Compound	Symmetry	Theory	Result
orthorhombic TiPtO₄	Pnma	DFT-r2SCAN	density 6.86 g/cm³; energy above competing phases 91 meV/atom; cohesive energy 5.51 eV/atom
tetragonal Y₄GeBi₂	I-42d	r2SCAN+rVV10	mean Bader charge (Y) 1.49 e; mean Bader charge (Ge) -2.25 e; mean Bader charge (Bi) -1.86 e